DFT results

r²SCAN+D4 gives GaAlIr2Te8 (Cm) a unit cell volume of 695.3 Å³ and a number of formula units Z of 2.
r²SCAN+rVV10 predicts that CSb7 (P2/m) has a unit cell volume of 1352 Å³ and a number of atoms in the cell of 48.
PET-OMAD-S (machine-learned potential) predicts that HfZr3 (Pmm2) has a cell volume V of 89.05 Å³ and a number of formula units Z of 1.
CHGNet 0.3.0 (machine-learned potential) predicts that 3C-SiC (F-43m) has a cell volume (Z = 4) of 83.90 Å³ and a volume per atom of 10.49 Å³.
DFT-LDA predicts that AlP2 (P6/mmm) has a unit cell volume (Z = 1) of 45.21 Å³ and a volume per atom of 15.07 Å³.
PET-OMat-S (machine-learned potential) gives Ti2SiGe (Pmmm) a unit cell volume of 61.85 Å³ and a number of formula units Z of 1.
rigid-ion Morse (force field) gives ilmenite-type ZnSnO3 (R-3) a unit-cell volume (hexagonal axes, Z = 6) of 336.6 Å³.
PET-OMat-S (machine-learned potential) gives RuPt4Zn (P4/mmm) a unit cell volume of 89.59 Å³, a number of formula units Z of 1 and a volume per atom of 14.93 Å³.
r²SCAN predicts that YMg2Cr3S8 (R-3m) has a unit cell volume (hexagonal axes, 42 atoms) of 849.2 Å³.
r²SCAN gives Au7GaBi2 (P-4m2) a volume of the unit cell of 208.2 Å³ and a number of formula units Z of 1.
GGA-PBE predicts that fcc tin has a unit-cell volume of 113.6 Å³, a number of atoms in the cell of 4 and a volume per atom of 28.40 Å³.
GGA-PBEsol predicts that CaSO4 (F-43m) has a unit-cell volume of 606.2 Å³ and a number of formula units Z of 4.
rVV10 predicts that hcp technetium has a cell volume (2 atoms) of 29.64 Å³ and a volume per atom of 14.82 Å³.
GGA-PBEsol predicts that Ti2V3CN4 (P-6m2) has a unit cell volume of 89.66 Å³, a number of atoms in the cell of 10 and a volume per atom of 8.966 Å³.
GFN1-xTB (tight binding) predicts that w-boron arsenide has a unit cell volume (4 atoms) of 52.25 Å³.
GGA-PBEsol predicts that Ba2MoWO6 (Fm-3m) (remark: doubtful) has a volume of the unit cell (40 atoms) of 520.3 Å³.